DFT results

At the r2SCAN + spin-orbit coupling level, NiPt2Au in R-3m shows an orbital moment of Au for c-axis magnetisation of 0.009 μB.

According to DFT (r2SCAN), CoPd3 in No. 139 has a mean atomic volume of 14.3 Å³/atom.

At the hybrid DFT (HSE06) level, a defect pair of a Si atom occupying a Ga lattice site and a Si atom occupying a Ga lattice site (Si(Ga)–Si(Ga)) in GaP shows a (+/2+) CTL above the VBM of 1.74 eV, a (+/2+) CTL below the CBM of 0.50 eV, a (0/+) CTL above the VBM of 1.99 eV and a (0/+) CTL below the CBM of 0.25 eV.

At the r2SCAN+rVV10 level, P-3m1 Ho2O2Se(01-11) on P-421m BaSe3(001) shows a work of interfacial separation of 0.339 J m-2, a minimum interfacial distance of 2.96 Å and an interface dipole of -0.180 eV.